With r2SCAN+rVV10, we obtain for NaMnVO4 (Pnma) a shear modulus of 37 GPa and a Young's modulus of 98 GPa.
With PBEsol, we obtain for Sc3Sb2Se (Immm) a shear modulus of 44 GPa and a Young's modulus of 111 GPa.
With r2SCAN, we obtain for Ca2YGaO (P4/mmm) a shear modulus of 56.7 GPa, a Young's modulus of 134 GPa, a Poisson ratio of 0.18, a density of 4.01 g/cm³, a hydrostatic bulk modulus of 69.5 GPa and a universal anisotropy index of 0.05.
Calculations on Hf2Zr2Co2In5 (P2/m) with r2SCAN yield a shear modulus of 62.8 GPa, a Young's modulus of 156 GPa, a Poisson ratio of 0.24, a density of 9.26 g/cm³, a hydrostatic bulk modulus of 102 GPa and a universal anisotropy index of 0.19.
Calculations on TaNb4C4 (I4/m) with PBEsol yield a shear modulus of 173 GPa and a Young's modulus of 428 GPa.
Calculations on SrPd2Al2 (I4/mmm) with r2SCAN yield a shear modulus of 21 GPa and a Young's modulus of 59 GPa.
With r2SCAN, we obtain for Sc2AsP (R-3m) a shear modulus of 64.9 GPa, a Young's modulus of 159 GPa, a Poisson ratio of 0.23, a density of 4.14 g/cm³, a hydrostatic bulk modulus of 97.0 GPa and a universal anisotropy index of 0.34.
With r2SCAN, we obtain for CaPt (P63/mmc) a shear modulus of 30.7 GPa, a Young's modulus of 80.7 GPa, a Poisson ratio of 0.31, a density of 8.11 g/cm³, a hydrostatic bulk modulus of 69.2 GPa and a universal anisotropy index of 0.34.